DFT (r2SCAN) gives Zr2NiN in Cmcm an energy above the ground-state hull of 89 meV atom⁻¹, an E_coh of 6.32 eV/atom, a DOS(E_F) of 0.67 per eV per atom, a bare electronic specific heat coefficient γ of 6.28 mJ/(mol K²) and a density ρ of 7.32 g/cm³.

DFT (r2SCAN) predicts that UPuFeIr in F-43m has an energy above the ground-state hull of 54 meV atom⁻¹, an E_coh of 5.47 eV/atom, a DOS(E_F) of 0.86 per eV per atom, a bare electronic specific heat coefficient γ of 8.16 mJ/(mol K²), a density ρ of 17.55 g/cm³ and a formation enthalpy with spin-orbit coupling of -0.383 eV/atom.

r2SCAN+rVV10 gives GeSbTe₃ in P2₁/m, No. 11 an energy above the ground-state hull of 41 meV atom⁻¹, an E_coh of 2.94 eV/atom, a DOS(E_F) of 0.50 per eV per atom, a bare electronic specific heat coefficient γ of 5.90 mJ/(mol K²), a density ρ of 6.33 g/cm³ and a formation enthalpy with spin-orbit coupling of -0.064 eV/atom.

DFT (r2SCAN) predicts that ScIr₂Zn in P4/mmm, No. 123 has an energy above the ground-state hull of 25 meV atom⁻¹, an E_coh of 5.62 eV/atom, a DOS(E_F) of 0.30 per eV per atom, a bare electronic specific heat coefficient γ of 2.80 mJ/(mol K²), a density ρ of 13.68 g/cm³ and a formation enthalpy with spin-orbit coupling of -0.665 eV/atom.

DFT (r2SCAN) gives LaMgCuGe₂ in I4̄m2, No. 119 an energy above the ground-state hull of 54 meV atom⁻¹, an E_coh of 4.03 eV/atom, a DOS(E_F) of 0.46 per eV per atom, a bare electronic specific heat coefficient γ of 5.40 mJ/(mol K²) and a density ρ of 6.17 g/cm³.

DFT (r2SCAN) predicts that Ba3Ru2IrO9 in R-3m has an energy above the ground-state hull of 0.0 meV atom⁻¹, an E_coh of 5.41 eV/atom, a DOS(E_F) of 0.19 per eV per atom, a bare electronic specific heat coefficient γ of 6.8 mJ/(mol K²), a density ρ of 7.55 g/cm³ and a formation enthalpy with spin-orbit coupling of -1.990 eV/atom.

DFT (r2SCAN) predicts that Fe₂NiAl₃ in Pmmm, No. 47 has an energy above the ground-state hull of 44 meV atom⁻¹, an E_coh of 4.49 eV/atom, a DOS(E_F) of 0.39 per eV per atom, a bare electronic specific heat coefficient γ of 5.52 mJ/(mol K²) and a density ρ of 5.61 g/cm³.

DFT (r2SCAN) gives ZrCrB4 in Pbam an energy above the ground-state hull of 0.0 meV atom⁻¹, an E_coh of 6.38 eV/atom, a DOS(E_F) of 0.30 per eV per atom, a bare electronic specific heat coefficient γ of 4.26 mJ/(mol K²) and a density ρ of 5.70 g/cm³.

r2SCAN+rVV10 predicts that Sb₃Te in R3̄m, No. 166 has an energy above the ground-state hull of 83 meV atom⁻¹, an E_coh of 2.69 eV/atom, a DOS(E_F) of 0.58 per eV per atom, a bare electronic specific heat coefficient γ of 5.44 mJ/(mol K²), a density ρ of 6.85 g/cm³ and a formation enthalpy with spin-orbit coupling of 0.029 eV/atom.

DFT (r2SCAN) gives MgRhPtIn in F4̄3m, No. 216 an energy above the ground-state hull of 38 meV atom⁻¹, an E_coh of 4.48 eV/atom, a DOS(E_F) of 0.62 per eV per atom, a bare electronic specific heat coefficient γ of 5.84 mJ/(mol K²), a density ρ of 11.32 g/cm³ and a formation enthalpy with spin-orbit coupling of -0.656 eV/atom.

DFT (r2SCAN) gives Ni₃Pd₄Cu₂ in C2/m, No. 12 an energy above the ground-state hull of 84 meV atom⁻¹, an E_coh of 4.22 eV/atom, a DOS(E_F) of 0.76 per eV per atom, a bare electronic specific heat coefficient γ of 16.11 mJ/(mol K²) and a density ρ of 10.38 g/cm³.

DFT (r2SCAN) gives Mg2AuZn in P21/m an energy above the ground-state hull of 31 meV atom⁻¹, an E_coh of 2.46 eV/atom, a DOS(E_F) of 0.29 per eV per atom, a bare electronic specific heat coefficient γ of 2.76 mJ/(mol K²), a density ρ of 7.17 g/cm³ and a formation enthalpy with spin-orbit coupling of -0.390 eV/atom.